- Cu3Si (Pmmm, #47): DFT-r2SCAN density of states at the Fermi level 0.31 per eV per atom
- La2NiRu (Amm2, #38): DFT-r2SCAN density of states at the Fermi level 0.41 per eV per atom
- Ti2Au8Zn (C2/m): DFT-r2SCAN density of states at the Fermi level 0.43 per eV per atom
- Fe2Pt6B (Fm-3m, #225): DFT-r2SCAN density of states at the Fermi level 0.30 per eV per atom
- Ca2Pd5Al2Sn (P4/mbm, #127): DFT-r2SCAN density of states at the Fermi level 0.43 per eV per atom
- Au10Al2Bi (Fmmm, #69): DFT-r2SCAN density of states at the Fermi level 0.30 per eV per atom
- Fe6GaSi (P4/mmm, #123): DFT-r2SCAN density of states at the Fermi level 0.59 per eV per atom
- Ca2RuO4 (I4/mmm, #139): DFT-r2SCAN density of states at the Fermi level 0.24 per eV per atom
- Sr2Au3P (Fmmm): DFT-r2SCAN density of states at the Fermi level 0.35 per eV per atom
- Sc2FeGeC (P4/mmm): DFT-r2SCAN density of states at the Fermi level 0.30 per eV per atom
- Sr2RhCuAl4 (Amm2, #38): DFT-r2SCAN density of states at the Fermi level 0.42 per eV per atom
- Ag2Au3Sn2 (P-1, #2): DFT-r2SCAN density of states at the Fermi level 0.29 per eV per atom
- ZrFe4P2 (P42/mnm): DFT-r2SCAN density of states at the Fermi level 0.55 per eV per atom
- K3Pd2H4 (Cmcm): DFT-r2SCAN density of states at the Fermi level 0.18 per eV per atom
- Ti4NbIn5 (P4/mmm, #123): DFT-r2SCAN density of states at the Fermi level 0.52 per eV per atom
- BaMo6Te3S3 (P-6, #174): r2SCAN+rVV10 density of states at the Fermi level 0.013 per eV per atom
- YNiGa3 (Pnma, #62): DFT-r2SCAN density of states at the Fermi level 0.34 per eV per atom
- Sr2InGe (Amm2, #38): DFT-r2SCAN density of states at the Fermi level 0.28 per eV per atom
- Sm3GaC (Pm-3m, #221): DFT-r2SCAN density of states at the Fermi level 0.25 per eV per atom
- La2RuRh4B4 (Fmmm): DFT-r2SCAN density of states at the Fermi level 0.15 per eV per atom
- Mo3C2 (R-3c): DFT-r2SCAN density of states at the Fermi level 0.75 per eV per atom
- LaRuPdSi2 (I-4m2, #119): DFT-r2SCAN density of states at the Fermi level 0.51 per eV per atom
- Mg2InGa (P4/mmm, #123): DFT-r2SCAN density of states at the Fermi level 0.36 per eV per atom
- Pd6PtCu5 (P2/m, #10): DFT-r2SCAN density of states at the Fermi level 0.66 per eV per atom
- Y3NiAl3Sn2 (P-62m): DFT-r2SCAN density of states at the Fermi level 0.53 per eV per atom
- ScZrAl2 (Amm2, #38): DFT-r2SCAN density of states at the Fermi level 0.71 per eV per atom
- Y2Ga3Al (Cm, #8): DFT-r2SCAN density of states at the Fermi level 0.50 per eV per atom
- Mn4Co8Ge3Si (R-3m): DFT-r2SCAN density of states at the Fermi level 0.30 per eV per atom
- YMg14Sb (Amm2, #38): DFT-r2SCAN density of states at the Fermi level 0.39 per eV per atom
- Mg15In4Sn (P4/mmm, #123): DFT-r2SCAN density of states at the Fermi level 0.38 per eV per atom
- BaCoZnGa2 (P4/mmm, #123): DFT-r2SCAN density of states at the Fermi level 0.30 per eV per atom
- Hf5Co2Ir (I4/mcm): DFT-r2SCAN density of states at the Fermi level 0.75 per eV per atom